Computed values

interface between HfNi2Ga and c-BN(110) by r2SCAN -> specific interface energy γ_i 3.26 J/m2
interface between ZrSi and Si(100), with Te segregated at the interface by r2SCAN -> specific interface energy γ_i 1.54 J/m2
HfNi2Si2 on GaP(001) by r2SCAN -> specific interface energy γ_i 0.96 J/m2
interface between Y3Ge5 and ZnO(0001) by r2SCAN -> specific interface energy γ_i -4.42 J/m2
interface between YPb3 and 3C-SiC(100) by r2SCAN -> specific interface energy γ_i 1.51 J/m2
interface between C49-TiSi2 and CdSe(0001) by r2SCAN -> specific interface energy γ_i -0.01 J/m2
interface between WP2 and ZnO(10-10) by r2SCAN -> specific interface energy γ_i 1.07 J/m2
interface between NiGe and GaP(100) by r2SCAN -> specific interface energy γ_i 1.10 J/m2
LaPt5 on Si(110) by r2SCAN -> specific interface energy γ_i -0.91 J/m2
interface between V3Sn and Ge(110) by r2SCAN -> specific interface energy γ_i 0.72 J/m2
interface between NiSi2 and Si(111), with Ca segregated at the interface by r2SCAN -> specific interface energy γ_i 0.53 J/m2
interface between Sc3RuC4 and ZnO(10-10) by r2SCAN -> specific interface energy γ_i -0.77 J/m2
interface between Au and Ge(111) by r2SCAN -> specific interface energy γ_i 0.50 J/m2
PdBi2 on 6H-SiC(0001) by r2SCAN -> specific interface energy γ_i 1.41 J/m2
interface between ReSi and Si(100) by r2SCAN -> specific interface energy γ_i 1.55 J/m2
interface between ScSi and Si(111), with B segregated at the interface by r2SCAN -> specific interface energy γ_i 1.10 J/m2
ScPt on CdZnTe2(001) by r2SCAN -> specific interface energy γ_i 0.44 J/m2
interface between RhSn2 and InGaP2(001) by r2SCAN -> specific interface energy γ_i 0.82 J/m2
LuSi on Si(001), with segregated Pt by r2SCAN -> specific interface energy γ_i 0.63 J/m2
VIr3 on InGaAs2(001) by r2SCAN -> specific interface energy γ_i 1.34 J/m2
interface between TaNi2Ga and SiGe(100) by r2SCAN -> specific interface energy γ_i 0.35 J/m2
interface between NbO and GaN(000-1) by r2SCAN -> specific interface energy γ_i -1.10 J/m2
interface between V3Pt and InP(110) by r2SCAN -> specific interface energy γ_i 0.88 J/m2
W5Si3 on Si(111), with segregated Mo by r2SCAN -> specific interface energy γ_i 1.16 J/m2
interface between Ni2P and 6H-SiC(0001) by r2SCAN -> specific interface energy γ_i 1.40 J/m2
interface between Rh3Se8 and GaN(0001) by r2SCAN -> specific interface energy γ_i 1.63 J/m2
interface between PtCoO2 and β-Ga2O3(100) by r2SCAN -> specific interface energy γ_i 0.42 J/m2
interface between WNi4 and N-terminated diamond(111) by r2SCAN -> specific interface energy γ_i 5.53 J/m2
interface between ZrZn and ZnO(000-1) by r2SCAN -> specific interface energy γ_i -2.11 J/m2
interface between NiGe and AlAs(001) by r2SCAN -> specific interface energy γ_i 1.37 J/m2
interface between HfNi2Si2 and InAlAs2(001) by r2SCAN -> specific interface energy γ_i 0.87 J/m2
MgIr2 on AlGaN2(0001) by r2SCAN -> specific interface energy γ_i 0.75 J/m2